Computed values

1. monoclinic LuAu2ScSe4 [P2_1/c, monoclinic]: r²SCANh unit-cell volume 787.5 Å³, number of atoms in the cell 32, volume per atom 24.61 Å³
2. hexagonal Sc3P2Te [P6_3/mmc, hexagonal]: r²SCAN unit cell volume (12 atoms) 249.1 Å³
3. hexagonal Y5Sn3 [P6_3/mcm, hexagonal]: B3LYP cell volume V 468.8 Å³, number of atoms in the cell 16, volume per atom 29.30 Å³
4. Rb3LiGe4 [Pnma]: PBE+D3(BJ) unit cell volume 1008 Å³, number of atoms in the cell 32
5. orthorhombic Re3Fe3Pt2 [Amm2, orthorhombic]: PBEsol cell volume 211.0 Å³, number of formula units Z 2
6. trigonal PdPt5 [P-3m1, trigonal]: r²SCAN conventional cell volume 182.8 Å³, number of formula units Z 2
7. tetragonal CuO [P4/mbm, tetragonal]: r²SCAN unit-cell volume 81.20 Å³, number of formula units Z 4, volume per atom 10.15 Å³
8. orthorhombic NaAgI2 [Pmn2_1, orthorhombic]: r²SCAN conventional cell volume (Z = 2) 316.2 Å³
9. Pb(OH)2 [Fdd2]: r²SCAN+rVV10 unit cell volume 501.2 Å³, number of formula units Z 8
10. tetragonal CrVO4 [I4_1md, tetragonal]: r²SCAN volume of the unit cell (24 atoms) 233.0 Å³, volume per atom 9.710 Å³
11. Ba4Sr6PdPt [C2/m]: PBEsol (remark: doubtful: it relaxed to a cell whose proportions differ from the given one's by over 8%) cell volume 1134 Å³, number of atoms in the cell 24
12. monoclinic BaV2O6 [P2_1/c, monoclinic]: r²SCAN conventional cell volume (Z = 2) 239.6 Å³, volume per atom 13.31 Å³